Computed values

## Ti6ZnGa2 (C2/m)
r2SCAN results
states at the Fermi level: 0.73 per eV per atom

## MgMnAu4Al2 (R-3m)
r2SCAN results
states at the Fermi level: 0.25 per eV per atom

## CaLa2Rh2 (P4/mbm)
r2SCAN results
states at the Fermi level: 0.47 per eV per atom

## TiNbMo (I4mm)
r2SCAN results
states at the Fermi level: 1.35 per eV per atom

## KPt5Ge2 (Immm)
r2SCAN results
states at the Fermi level: 0.38 per eV per atom

## Sc3Co (Pnma)
r2SCAN results
states at the Fermi level: 0.99 per eV per atom

## Ba3NbP4 (Pnma)
r2SCAN+rVV10 results
states at the Fermi level: 0.12 per eV per atom

## La2TiRh4Si3 (P-4m2)
r2SCAN results
states at the Fermi level: 0.51 per eV per atom

## LaFeC (Fmmm)
r2SCAN+rVV10 results
states at the Fermi level: 0.34 per eV per atom

## Rb2YPaSe4 (P2/m)
r2SCAN+rVV10 results
states at the Fermi level: 0.43 per eV per atom

## La3Cu4Si4 (Immm)
r2SCAN results
states at the Fermi level: 0.29 per eV per atom

## bcc Sn
r2SCAN results
states at the Fermi level: 0.55 per eV per atom

## La12Y3Sc (P4/mmm)
r2SCAN results
states at the Fermi level: 0.87 per eV per atom

## TiVMo2 (P4/mmm)
r2SCAN results
states at the Fermi level: 1.30 per eV per atom

## TiVRu (Cmcm)
r2SCAN results
states at the Fermi level: 0.41 per eV per atom

## CmO2 (Fm-3m)
r2SCAN results
states at the Fermi level: 0.64 per eV per atom